DFT results

| Crystal | Space group | Functional | Result |
|---|---|---|---|
| Ag8Al | I4/mmm | EAM (force field) | unit-cell volume (18 atoms) 305.8 Å³ |
| Mg4NAsCl2 | I-4m2 | PBEsol | unit cell volume 281.4 Å³; number of formula units Z 2 |
| NaH | Fm-3m | PBE | volume of the unit cell (8 atoms) 112.8 Å³ |
| magnesium metastannate | Pm-3m, no. 221 | PBE | volume of the conventional unit cell (Z = 1) 65.24 Å³ |
| IrPt2Cu | Pmmm, no. 47 | r2SCAN | unit cell volume (4 atoms) 56.95 Å³; volume per atom 14.24 Å³ |
| MgGa2GeO6 | C2/c | SevenNet-l3i5+D3(BJ) (machine-learned potential) | volume of the unit cell 476.3 Å³; number of formula units Z 4 |
| HfVO4 | R-3m | PBE | conventional cell volume (hexagonal axes, Z = 3) 178.3 Å³ |
| AlB2N3 | I-4m2 | r2SCAN | volume of the unit cell (12 atoms) 87.49 Å³ |
| CsRbNiO2 | Cmcm, no. 63 | r2SCAN+rVV10 | cell volume V 475.8 Å³; number of atoms in the cell 20 |
| IrCo4Ni | P3m1, no. 156 | MACE-MPA-0 (machine-learned potential) | unit-cell volume 70.83 Å³; number of formula units Z 1 |
| ZnSc2O4 | Fd-3m, no. 227 | r2SCAN+rVV10 | conventional cell volume 659.7 Å³; number of atoms in the cell 56 |
| InGa2NAs2 | P3m1 | PBE | cell volume V 128.0 Å³; number of atoms in the cell 6 |
| sodium bismuth fluoride | P4/mmm, no. 123 | r2SCAN | volume of the unit cell 85.08 Å³; number of atoms in the cell 6; volume per atom 14.18 Å³ |
| wurtzite zinc(II) selenide | - | PBEsol | unit cell volume 89.69 Å³; number of atoms in the cell 4 |
| MnCrCl6 | C2, no. 5 | r2SCAN+U+rVV10 | volume of the conventional unit cell (Z = 2) 364.0 Å³ |
| Sr3VSb3 | Pnma | r2SCAN | unit cell volume 1945 Å³; number of formula units Z 8 |